DFT results

We ran ωB97X on SnSi₅ (C2/m, monoclinic) and found that its unit cell volume is 512.0 Å³ and its number of atoms in the cell is 24. When Mo₂ReSi₆ (I4/mmm, tetragonal) is calculated with r2SCAN meta-GGA, the volume of the conventional unit cell (18 atoms) is 238.1 Å³. We ran MACE-MPA-0 (machine-learned potential) on HfZr₂GeO₈ (P4̄m2, tetragonal) and found that its cell volume (Z = 1) is 136.3 Å³ and its volume per atom is 11.36 Å³. When MgCu4In (F-43m) is calculated with r2SCAN meta-GGA, the volume of the conventional unit cell (24 atoms) is 341.4 Å³ and the volume per atom is 14.23 Å³. When ScCuP₂ (P4/nmm, tetragonal) is calculated with DFT (PBE), the unit-cell volume (8 atoms) is 121.0 Å³ and the volume per atom is 15.13 Å³. We ran r2SCAN meta-GGA on lanthanum monosilicide (LaSi) (Cmcm, orthorhombic) and found that its unit cell volume is 412.4 Å³ and its number of atoms in the cell is 16. We ran PBE+D3(BJ) on Al4TeSe2S (P3m1) and found that its unit cell volume is 200.8 Å³ and its number of formula units Z is 1. We ran r2SCAN meta-GGA on Y2CrN4 (P21/m) and found that its unit-cell volume is 186.6 Å³ and its number of formula units Z is 2. We ran r2SCAN+U on Na5Co3F12 (P-62m) and found that its unit cell volume (Z = 1) is 238.0 Å³. We ran DFT (PBEsol) on Mg3YCu4 (P4/mmm) and found that its unit cell volume is 132.6 Å³ and its number of atoms in the cell is 8. We ran r2SCAN meta-GGA on Na₃MgH₅ (P4/mbm, tetragonal) and found that its conventional cell volume (18 atoms) is 227.9 Å³ and its volume per atom is 12.66 Å³. When Co3RhAs4P4 (P1) is calculated with HSE06 hybrid DFT, the cell volume is 171.8 Å³ and the number of atoms in the cell is 12.